{"compound": "AuSi", "space_group": "No. 62", "method": "PBEsol", "conventional cell volume [Å³]": 146.7, "number of atoms in the cell": 8, "volume per atom [Å³]": 18.34}
{"compound": "PdNi2Zr2", "space_group": "No. 127", "method": "r2SCAN", "cell volume V (10 atoms) [Å³]": 158.9}
{"compound": "NaBaH3", "space_group": "Pm-3m", "method": "r2SCAN", "unit cell volume (Z = 1) [Å³]": 76.70}
{"compound": "Ra2SeF2", "space_group": "No. 139", "method": "SOGGA", "volume of the unit cell [Å³]": 253.2, "number of atoms in the cell": 10}
{"compound": "Ag4NiTe4", "space_group": "P-1", "method": "r²SCAN+rVV10", "unit cell volume [Å³]": 1626, "number of atoms in the cell": 72}
{"compound": "C20H18S2", "space_group": "No. 36", "method": "r²SCAN+rVV10", "volume of the conventional unit cell [Å³]": 1576, "number of atoms in the cell": 160}
{"compound": "silicon carbide", "space_group": "No. 156", "method": "PET-OMAD-S (machine-learned potential)", "unit cell volume (10 atoms) [Å³]": 103.5}
{"compound": "B11 TiAu", "space_group": "P4/nmm", "method": "PBE0", "cell volume [Å³]": 66.80, "number of formula units Z": 2, "volume per atom [Å³]": 16.70}
{"compound": "Mg2BaSb2", "space_group": "No. 12", "method": "PBE", "volume of the unit cell [Å³]": 336.4, "number of formula units Z": 2, "volume per atom [Å³]": 33.64}
{"compound": "Al2MoZr3N2", "space_group": "No. 156", "method": "PET-OMat-S (machine-learned potential)", "unit cell volume (Z = 1) [Å³]": 125.9}
{"compound": "FeCePN", "space_group": "No. 129", "method": "r2SCAN", "cell volume V [Å³]": 110.0, "number of atoms in the cell": 8}
{"compound": "KBa2Al2F11", "space_group": "I4/mmm", "method": "r2SCAN", "unit cell volume (32 atoms) [Å³]": 497.0}
{"compound": "WSn3S6Te2", "space_group": "P3m1", "method": "rVV10", "volume of the conventional unit cell [Å³]": 291.4, "number of atoms in the cell": 12}
{"compound": "TiHfCa3O7", "space_group": "No. 107", "method": "MACE-MPA-0 (machine-learned potential)", "cell volume V [Å³]": 319.1, "number of atoms in the cell": 24}
{"compound": "CoCu2Sc", "space_group": "No. 123", "method": "SevenNet-l3i5 (machine-learned potential)", "cell volume V [Å³]": 54.47, "number of atoms in the cell": 4}
{"compound": "NiAl2", "space_group": "Fm-3m", "method": "LDA", "unit cell volume (Z = 4) [Å³]": 174.2}
{"compound": "AuGaSr2N", "space_group": "No. 123", "method": "PET-OMat-S (machine-learned potential)", "cell volume [Å³]": 117.1, "number of atoms in the cell": 5, "volume per atom [Å³]": 23.43}
{"compound": "Mn2Ni5Sb", "space_group": "No. 139", "method": "SevenNet-0 (machine-learned potential)", "remark": "doubtful: it relaxed to a cell whose proportions differ from the given one's by over 8%", "volume of the conventional unit cell (Z = 2) [Å³]": 201.3}
{"compound": "NbTi3Sr4O12", "space_group": "No. 229", "method": "r²SCAN+U", "unit cell volume (40 atoms) [Å³]": 491.2}
{"compound": "silicon pyrophosphate", "space_group": "No. 176", "method": "PBEsol", "cell volume V (Z = 2) [Å³]": 234.4}
{"compound": "Co3PtGe4", "space_group": "C2/m", "method": "r2SCAN", "volume of the conventional unit cell [Å³]": 221.1, "number of formula units Z": 2, "volume per atom [Å³]": 13.82}
{"compound": "IrRuMo4W2", "space_group": "No. 47", "method": "r2SCAN", "unit-cell volume (Z = 1) [Å³]": 122.8}
{"compound": "Cu2Ag3", "space_group": "No. 166", "method": "EAM (force field)", "volume of the conventional unit cell (hexagonal axes, 15 atoms) [Å³]": 230.2}
{"compound": "BiMn2SbSe4I2", "space_group": "No. 8", "method": "LDA", "cell volume (Z = 2) [Å³]": 512.6}